With MACE-MPA-0 (machine-learned potential), we obtain for V6NbMo in Amm2 a bulk modulus B of 191 GPa. With MS0, we obtain for Al7PSb6 in I-4m2, tetragonal a harmonic mean of the directional hole effective masses of 0.243 m₀. With r2SCAN+rVV10, we obtain for GePdTe3 in C2/m, monoclinic an energy above the convex hull of 82 meV atom⁻¹, a cohesive energy (E_coh) of 3.36 eV/atom, a mass density of 6.18 g/cm³ and a formation enthalpy with spin-orbit coupling of -0.149 eV/atom. Calculations on an InSe(0001) (P6_3/mmc)/SrHCl(001) junction with r2SCAN+rVV10 yield a work of separation of 0.177 J m⁻², a shortest film–substrate distance of 3.41 Å and an interface dipole of -0.169 eV. Calculations on chalcopyrite BeP2Si with r2SCAN yield a (∂Eg/∂T)_V at 300 K of -0.26 meV/K, an electron-phonon zero-point renormalization of the band gap (fixed lattice) of -94 meV and an electron-phonon renormalization of the band gap at 300 K (fixed lattice) of -138 meV. Calculations on CCoInNi2 in P4/mmm, tetragonal with r2SCAN + spin-orbit coupling yield a Co orbital moment for magnetization along the c axis of 0.061 Bohr magnetons and a m_orb(C) for M ∥ a of 0.003 Bohr magnetons. Calculations on Ag3In in I4/mmm, tetragonal with r2SCAN yield a Drude plasma frequency of 7.81 eV, a vF,rms of 12.4 ×10⁵ m/s, a bulk resistivity × electron mean free path of 10.4 ×10⁻¹⁶ Ω m², a plasma frequency along the direction where it is lowest of 7.55 eV, a plasma frequency along the direction where it is highest of 7.94 eV and a best-axis ρλ of 10.2 ×10⁻¹⁶ Ω m². With r2SCAN+rVV10, we obtain for Cs2CeY2S6 in C2/m an energy above the convex hull of 17 meV atom⁻¹, a cohesive energy (E_coh) of 5.14 eV/atom and a mass density of 3.75 g/cm³. Calculations on CsFeScTe3 in P21/m with r2SCAN+rVV10 yield a mean-field transition temperature TMF of 603 K, a Weiss temperature θW of 540 K and a bandwidth of the spin-wave dispersion of 209 meV. With r2SCAN, we obtain for amorphous TaC (atomic ratio Ta:C = 70:30) (remark: a learned potential made the glass) a Kubo-Greenwood resistivity at 300 K of 192 μΩ cm. Calculations on Sn(In) in AlIn3Sb4 in P-43m, cubic with HSE06 yield a trap level Et − Ev (0/+1) of 0.84 eV and a donor ionization energy (0/+1) of 0.00 eV. With r2SCAN, we obtain for the (1 1 0) surface of Ag4SbSe4 in C2/m, monoclinic (t_film = 11.0 Å) (remark: doubtful: it includes the strain energy of another functional's geometry) a surface energy σ of 0.13 J m⁻².